First-principles data

Bi2O6PbZn (R3)
functional: DFT (PBEsol)
cell volume (hexagonal axes, 30 atoms): 422.0 Å³

PtCuIn (F-43m)
functional: DFT (PBE)
cell volume (Z = 4): 219.5 Å³
volume per atom: 18.29 Å³

tin(IV) fluoride (SnF4) (I4/mmm)
functional: PBE+D3(BJ)
cell volume (10 atoms): 138.0 Å³

antifluorite magnesium plumbide
functional: r2SCAN meta-GGA
cell volume: 317.7 Å³
number of atoms in the cell: 12

Ba2SrLa2Cu2Ti3O15 (Pma2)
functional: r²SCAN+U
cell volume: 610.5 Å³
number of atoms in the cell: 50

BeSb2Si (I-42d)
functional: PET-OMAD-S (machine-learned potential)
cell volume: 386.1 Å³
number of formula units Z: 4

AgHfZn2 (F-43m)
functional: r2SCAN meta-GGA
cell volume (16 atoms): 264.4 Å³

Ta8CoNi3Al12 (R-3m)
functional: MACE-MPA-0 (machine-learned potential)
cell volume (hexagonal axes): 1065 Å³
number of formula units Z: 3